Simulation summary

Q: What does r²SCAN + spin-orbit coupling give for Ag6SeS2 [C2/m]?
A: The r2SCAN Eg w/ SOC is 0.17 eV.

Q: What does hybrid DFT (HSE06) give for a (001) slab of Ti5O2 [C2/c] (5.4 Å film)?
A: The work function Φ is 3.06 eV.

Q: What does DFT (r2SCAN) give for RhZr4Mg [P4/mmm]?
A: The Zr 4d projected DOS at the Fermi level (states/eV per Zr atom) is 0.69 and the Rh 4d projected DOS at the Fermi level (states/eV per Rh atom) is 0.49.

Q: What does OFR2 give for In4Ir5Hf [P4/mmm]?
A: The calculated electronic band gap is 0.00 eV.

Task: estimate the GAM result for a two-dimensional structure of Pt3MnO8 [R-3m] (1 layer) (remark: not the ground state).
Answer: maximum spin magnetic moment on a single atom 3.185 μ_B

Task: estimate the DFT (r2SCAN) result for SrMg2Rh2B [P4/mmm].
Answer: density of electronic states at εF 0.45 per eV per atom

Task: estimate the r²SCAN+rVV10, with independent particles result for BiAgPd3 [Cm].
Answer: 193 nm k value of the film 1.61, film refractive index at 193 nm 1.40 and absorber thickness for OD = 3 at λ = 193 nm 68 nm

Q: What does DFT (r2SCAN) give for NbHfO4 [P21/c]?
A: The 5d-projected electron count per Hf site in the occupied bands is 1.6, the mean energy of the filled hafnium 5d states measured from the Fermi level is -6.38 eV, the 4d-projected electron count per Nb site in the occupied bands is 2.8, the mean energy of the filled niobium 4d states measured from the Fermi level is -4.98 eV, the 2p-projected electron count per O site in the occupied bands is 4.9 and the mean energy of the filled oxygen 2p states measured from the Fermi level is -5.48 eV.

Task: estimate the DFT (r2SCAN) result for V3Nb2As2 [C2/m].
Answer: resistivity–mean free path product along the worst axis 20.6 ×10⁻¹⁶ Ω m² and charge-current spin polarization Pj -14 %

Q: What does PET-OMAD-S (machine-learned potential) give for ordered Ge0.125Si0.875 [Cm] (-0.8% biaxial strain in the (001) plane)?
A: The lowest zone-center optical phonon frequency (negative if imaginary) is 83.57 cm^-1.

Q: What does DFT (r2SCAN) give for AlV2C [R-3m]?
A: The Bader partial charge averaged over V sites is 1.02 e, the Bader partial charge averaged over Al sites is -0.24 e and the Bader partial charge averaged over C sites is -1.80 e.

Task: estimate the PBEsol+DMFT result for Al2NiCoIr2Hf2 [P-4m2] (+1% uniaxial strain along [100]).
Answer: largest long-lived d-shell local moment in the paramagnetic state 0.734 μ_B, maximum instantaneous local moment of a d shell 1.528 μ_B and m*/m_band 1.840